GaAlP2 in R3m was studied in TPSS, where its unit cell volume (hexagonal axes, 12 atoms) equals 247.8 Å³.
PbSrTi2O6 in P4mm, #99 was studied in DFT (PBE), where its unit cell volume (10 atoms) equals 126.3 Å³.
Na2BrCl in P4/mmm, #123 was studied in DFT (r2SCAN) (remark: doubtful: the differences between the cells may be largely numerical noise or rounding), where its unit cell volume equals 94.95 Å³ and its number of formula units Z equals 1.
Within DFT (LDA), Al5N2P3 in R3m is found to have a unit cell volume (hexagonal axes) of 475.5 Å³ and a number of atoms in the cell of 30.